r²SCAN predicts that La3PdPt3 [Imm2] has a nearest neighbours (Pd–Pt) of 2.64 Å, a nearest neighbours (Pt–Pt) of 2.84 Å and a nearest neighbours (La–Pt) of 2.97 Å.